Computed values

formula & space group & system & theory & remark & result \\
\hline
La$_{8}$CoRhAu$_{2}$ & #10 & - & DFT-r2SCAN & - & ħω_p 2.41 eV; root-mean-square Fermi velocity 2.54 ×10⁵ m/s; product of resistivity and mean free path 23.4 ×10⁻¹⁶ Ω m²; minimum unscreened plasma frequency 2.02 eV; plasma frequency along the direction where it is highest 2.78 eV; ρ × λ (best axis) 18.2 ×10⁻¹⁶ Ω m² \\
CoNpI$_{6}$ & #12 & - & r2SCAN+U+rVV10 & - & enthalpy of formation -0.79 eV per atom \\
RbZnGaBr$_{6}$ & #149 & with the lattice vectors of RbZnInBr$_{6}$ & DFT-r2SCAN & - & static k value 9.7 \\
C14H13AgN2O10 & P-1 & - & r2SCAN+rVV10 shifted to the HSE06 gap & - & refractive index at 589 nm in a direction 29° from the a axis 1.64; principal refractive index at 589 nm (20° from b) 1.78; refractive index at 589 nm at 18° to the c axis 1.93 \\
Ba3ScTi2O9 & P-3m1 & - & DFT-HSE06 & - & largest magnitude of the magnetisation integrated over one O-centred atomic sphere 0.23 μB \\
monoclinic Nb$_{6}$C$_{5}$ & - & - & DFT-r2SCAN & - & electrical resistivity at 300 K 35.0 μΩ·cm \\
KPrP$_{4}$O$_{12}$ & #4 & - & DFT-r2SCAN & without LO-TO splitting & ω$_{max}$(Γ) 1326 cm^-1 \\
VSiC$_{2}$ & #160 & - & PBEsol+DMFT & - & largest persistent d-electron local moment in the paramagnet 0.206 μB; largest equal-time local magnetic moment of any d shell 1.698 μB; mass enhancement factor 1.198 \\
C12H12F8I2N2 & P21/c & - & r2SCAN+rVV10 & - & I 5p electron count per atom (filled states) 4.8; centre of gravity of the occupied I 5p states with respect to the top of the valence band -0.73 eV; F 2p electron count per atom (filled states) 5.2; centre of gravity of the occupied F 2p states with respect to the top of the valence band -5.94 eV \\
Pa$_{2}$N$_{3}$Cl & #12 & - & r2SCAN+rVV10 & - & electron effective mass along b 3.7 m0; m$_{e}$* (⊥ bc) 4.7 m0; electron effective mass along the c axis 27 m0 \\
Y$_{6}$RhAg$_{5}$ & #65 & - & DFT-r2SCAN & - & DOS at the Fermi level 0.63 per eV per atom \\
chalcopyrite ZnSnN2 & I-42d & holes & HSE06+SOC & - & (PF/τ)_max (300 K) 20 ×10¹⁰ W/(m K² s); (PF/τ)_max (600 K) 55 ×10¹⁰ W/(m K² s); (PF/τ)_max (900 K) 92 ×10¹⁰ W/(m K² s) \\
Sr$_{2}$FeF$_{6}$ & #14 & - & r2SCAN+U & - & hull distance 66 meV/atom; density ρ 4.24 g/cm3 \\
ordered Mg$_{0.2}$Cd$_{0.8}$Te & #160 & - & r2SCAN+rVV10 & - & vib. free energy (50 K) 19 meV/atom; vib. free energy (100 K) 10 meV/atom; vib. free energy (200 K) -20 meV/atom; vib. free energy (298 K) -63 meV/atom; vib. free energy (600 K) -237 meV/atom; vib. free energy (1000 K) -527 meV/atom \\
Rb$_{2}$HfMoN$_{4}$ & #82 & - & DFT-r2SCAN & - & avg. Bader charge (Rb) 0.82 e; avg. Bader charge (Hf) 2.31 e; avg. Bader charge (Mo) 2.26 e; avg. Bader charge (N) -1.55 e \\
bixbyite In$_{2}$O$_{3}$ & #206 & F in an interstitial position complexed with a Mo-on-In substitution & DFT-r2SCAN & Mo_In–F_i(+2) is lower with its parts further apart & (2+/+) defect level above the top of the valence band 1.34 eV \\